First-principles data

crystal; space group; theory; result
La2Co3; Fdd2, no. 43; r²SCAN; "La 5d projected DOS at the Fermi level (states/eV per La atom) 0.48; La 4f projected DOS at the Fermi level (states/eV per La atom) 0.035; Co 3d projected DOS at the Fermi level (states/eV per Co atom) 0.28"
La2ScSn2; P4/mbm, no. 127; r²SCAN; "La 5d projected DOS at the Fermi level (states/eV per La atom) 0.62; La 4f projected DOS at the Fermi level (states/eV per La atom) 0.061; Sc 3d projected DOS at the Fermi level (states/eV per Sc atom) 0.88; Sn 5s projected DOS at the Fermi level (states/eV per Sn atom) 0.009; Sn 5p projected DOS at the Fermi level (states/eV per Sn atom) 0.20"
A15 Nb3Si; -; r²SCAN; "Nb 4d projected DOS at the Fermi level (states/eV per Nb atom) 1.44; Si 3p projected DOS at the Fermi level (states/eV per Si atom) 0.34"
Sc3Se2S2; C2/m, no. 12; r²SCAN; "Sc 3d projected DOS at the Fermi level (states/eV per Sc atom) 0.71; Se 4p projected DOS at the Fermi level (states/eV per Se atom) 0.050; S 3p projected DOS at the Fermi level (states/eV per S atom) 0.054"
CuAuSbTe; R-3m; r²SCAN; "Cu 3d projected DOS at the Fermi level (states/eV per Cu atom) 0.25; Au 5d projected DOS at the Fermi level (states/eV per Au atom) 0.11; Sb 5s projected DOS at the Fermi level (states/eV per Sb atom) 0.036; Sb 5p projected DOS at the Fermi level (states/eV per Sb atom) 0.60; Te 5s projected DOS at the Fermi level (states/eV per Te atom) 0.015; Te 5p projected DOS at the Fermi level (states/eV per Te atom) 0.68"
Zr4Cu3; I4/mmm, no. 139; r²SCAN; "Zr 4d projected DOS at the Fermi level (states/eV per Zr atom) 0.78; Cu 3d projected DOS at the Fermi level (states/eV per Cu atom) 0.090"
CaY2SnC; P4/mmm, no. 123; r²SCAN; "Ca 3d projected DOS at the Fermi level (states/eV per Ca atom) 0.047; Y 4d projected DOS at the Fermi level (states/eV per Y atom) 0.12; Sn 5s projected DOS at the Fermi level (states/eV per Sn atom) 0.003; Sn 5p projected DOS at the Fermi level (states/eV per Sn atom) 0.034; C 2p projected DOS at the Fermi level (states/eV per C atom) 0.079"
CrZr3Te8; R-3m, no. 166; r²SCAN+rVV10; "Cr 3d projected DOS at the Fermi level (states/eV per Cr atom) 0.12; Zr 4d projected DOS at the Fermi level (states/eV per Zr atom) 0.18; Te 5s projected DOS at the Fermi level (states/eV per Te atom) 0.003; Te 5p projected DOS at the Fermi level (states/eV per Te atom) 0.29"